crystal; symmetry; system; functional; result
ZnBa2As2; No. 36; T/K = 600; r²SCAN+rVV10; "lattice thermal conductivity κ_L 0.84 W m-1 K-1; isotopically pure lattice thermal conductivity 0.84 W m-1 K-1; lattice contribution to the thermal conductivity with 100 nm grains 0.72 W m-1 K-1; lattice thermal diffusivity (D_lat) 0.65 mm²/s; isochoric heat capacity per unit volume 1.30 MJ/(m³ K); heat-capacity-weighted anharmonic linewidth (% of frequency) 4.2"
orthorhombic La(CO3)(OH); No. 19; T/K = 300; DFT (r2SCAN); κ_L along c 1.4 W m-1 K-1
monoclinic PrPO4; -; T/K = 600; DFT (r2SCAN); "lattice thermal conductivity κ_L 2.1 W m-1 K-1; isotopically pure lattice thermal conductivity 2.1 W m-1 K-1; lattice contribution to the thermal conductivity with 100 nm grains 1.9 W m-1 K-1; lattice thermal diffusivity (D_lat) 0.73 mm²/s; isochoric heat capacity per unit volume 2.88 MJ/(m³ K); heat-capacity-weighted anharmonic linewidth (% of frequency) 3.5"
YAsO3; No. 160; T/K = 600; DFT (r2SCAN); "lattice thermal conductivity κ_L 3.7 W m-1 K-1; isotopically pure lattice thermal conductivity 3.7 W m-1 K-1; lattice contribution to the thermal conductivity with 100 nm grains 2.7 W m-1 K-1; lattice thermal diffusivity (D_lat) 1.7 mm²/s; isochoric heat capacity per unit volume 2.22 MJ/(m³ K); heat-capacity-weighted anharmonic linewidth (% of frequency) 5.1"